Simulation summary

[PBEsol] Li3PrBi2 (space group P-3m1): cell volume (6 atoms) = 137.8 Å³
[r2SCAN+U] FrFeSn2O6 (space group P-31m): cell volume = 187.6 Å³, number of atoms in the cell = 10, volume per atom = 18.76 Å³